When the neutral point defect Va<sub>Fe</sub> in Ni<sub>5</sub>Co<sub>4</sub>Fe<sub>4</sub> (I4/m, No. 87) (26-atom cell) is calculated with PBEsol, the density of electronic states g(E) within roughly 0.4 eV on either side of the Fermi level is 0.958 states/eV per atom, the spin polarisation of the electronic states near the Fermi level is -51.49 %, the total magnetic moment per cell is 37.89 Bohr magnetons and the largest local spin magnetic moment μ<sub>spin</sub> is 2.759 Bohr magnetons.

We ran HSE06 on Cd substituting for Au (site 1 of 3) in La2Au4Ga3Si (C222) (1 in 12) and found that its density of electronic states g(E) within roughly 0.4 eV on either side of the Fermi level is 0.387 states/eV per atom.

We ran OFR2 on Pd<sub>7</sub>Cr<sub>3</sub> (C2/m, No. 12) (no spin) and found that its density of electronic states g(E) within roughly 0.4 eV on either side of the Fermi level is 1.353 states/eV per atom.

We ran PBEsol on the neutral point defect N<sub>C</sub> in NbCrCN (R3m, No. 160) (28-atom cell) and found that its density of electronic states g(E) within roughly 0.4 eV on either side of the Fermi level is 0.443 states/eV per atom, its spin polarisation of the electronic states near the Fermi level is 15.22 %, its total magnetic moment per cell is 12.44 Bohr magnetons and its largest local spin magnetic moment μ<sub>spin</sub> is 1.747 Bohr magnetons.

We ran r2SCAN+SOC on the neutral point defect Va<sub>S</sub> (next to 2 Mo and 1 V) in a sheet of VMoS<sub>4</sub> (36-atom cell) and found that its density of electronic states g(E) within roughly 0.4 eV on either side of the Fermi level is 0.417 states/eV per atom.

We ran LDA on Al<sub>6</sub>MnLa (P4/mmm, No. 123) (spins ferromagnetic) and found that its density of electronic states g(E) within roughly 0.4 eV on either side of the Fermi level is 0.606 states/eV per atom, its spin polarisation of the electronic states near the Fermi level is -34.27 % and its largest local spin magnetic moment μ<sub>spin</sub> is 1.782 Bohr magnetons.

We ran LDA on Al substituting for Ga (site 1 of 2) in Ti8Ga4CN3 (P-3m1) (8.33% Al) and found that its density of electronic states g(E) within roughly 0.4 eV on either side of the Fermi level is 0.431 states/eV per atom.

We ran GAM on AlTa<sub>2</sub>TiC<sub>2</sub> (P6<sub>3</sub>/mmc, No. 194) and found that its density of electronic states g(E) within roughly 0.4 eV on either side of the Fermi level is 0.281 states/eV per atom.

We ran r2SCAN+D3(BJ) on TaSeS (R3m) (2 + 2 superlattice) and found that its density of electronic states g(E) within roughly 0.4 eV on either side of the Fermi level is 0.477 states/eV per atom.

We ran r2SCAN on Co<sub>2</sub>Mo<sub>2</sub>W (I4mm, No. 107) and found that its density of electronic states g(E) within roughly 0.4 eV on either side of the Fermi level is 0.605 states/eV per atom, its spin polarisation of the electronic states near the Fermi level is -35.86 % and its largest local spin magnetic moment μ<sub>spin</sub> is 1.314 Bohr magnetons.

When Nb<sub>2</sub>CN (P-6m2, No. 187) is calculated with OFR2, the density of electronic states g(E) within roughly 0.4 eV on either side of the Fermi level is 0.509 states/eV per atom.

We ran TPSS on Pt<sub>5</sub>W (P2/m, No. 10) and found that its density of electronic states g(E) within roughly 0.4 eV on either side of the Fermi level is 0.886 states/eV per atom.

We ran r2SCAN+D3(BJ) on 1T-NbS<sub>2</sub> and found that its density of electronic states g(E) within roughly 0.4 eV on either side of the Fermi level is 0.517 states/eV per atom.

When the point defect Zr<sub>Ta</sub> in PtCo<sub>5</sub>MoTa (Amm2, No. 38) (25% Zr) is calculated with AM05, the density of electronic states g(E) within roughly 0.4 eV on either side of the Fermi level is 0.950 states/eV per atom, the spin polarisation of the electronic states near the Fermi level is -6.85 %, the total magnetic moment per cell is 5.449 Bohr magnetons and the largest local spin magnetic moment μ<sub>spin</sub> is 0.379 Bohr magnetons.

When a substitutional Sc impurity at the Nb site in Ge2NbSb2V (P4mm) (on 1 of 4 sublattice sites) is calculated with r2SCAN+SOC, the density of electronic states g(E) within roughly 0.4 eV on either side of the Fermi level is 0.342 states/eV per atom.

When the point defect Ir<sub>Hf</sub> in HfCo<sub>2</sub>Si<sub>2</sub> (I4/mmm, No. 139) (11.1% Ir) is calculated with MVS, the density of electronic states g(E) within roughly 0.4 eV on either side of the Fermi level is 0.571 states/eV per atom.